Computed values

MACE-MPA-0+D3(BJ) (machine-learned potential) predicts that Hf3ZrS6Se2 (Cm) has a unit cell volume of 534.4 Å³, a number of atoms in the cell of 24 and a volume per atom of 22.27 Å³.
PBEsol predicts that SbTeSe4 (P2/m) has a unit cell volume of 152.0 Å³ and a number of atoms in the cell of 6.